Calculated properties

Task: estimate the r2SCAN+rVV10 result for KGeH (P21/m, #11).
Answer: vibrational entropy S_vib at T = 50 K 12.6 J/(mol K), vibrational entropy S_vib at T = 100 K 34.5 J/(mol K), vibrational entropy S_vib at T = 200 K 65.1 J/(mol K), vibrational entropy S_vib at T = 298 K 86.1 J/(mol K), vibrational entropy S_vib at T = 600 K 128.4 J/(mol K) and vibrational entropy S_vib at T = 1000 K 162.9 J/(mol K)

Task: estimate the r2SCAN meta-GGA result for yttrium nickel silicide (YNi4Si) (Cmmm, #65).
Answer: vibrational entropy S_vib at T = 50 K 10.2 J/(mol K), vibrational entropy S_vib at T = 100 K 46.8 J/(mol K), vibrational entropy S_vib at T = 200 K 118.8 J/(mol K), vibrational entropy S_vib at T = 298 K 171.0 J/(mol K), vibrational entropy S_vib at T = 600 K 270.6 J/(mol K) and vibrational entropy S_vib at T = 1000 K 346.2 J/(mol K)